With r2SCAN with HSE06 band edges, we obtain for a cadmium antisite on the zinc site in CdZn4O5 (I-4m2, no. 119) (4e site at (0, 0, 0.39), most favorable growth conditions for the defect) a defect formation energy E^f for a mid-gap Fermi level of 0.39 eV.
With r2SCAN with HSE06 band edges, we obtain for a substitutional lanthanum impurity at the strontium site in double perovskite Sr2YSbO6 (in the growth regime where the defect forms most readily) a defect formation energy E^f for a mid-gap Fermi level of -0.24 eV.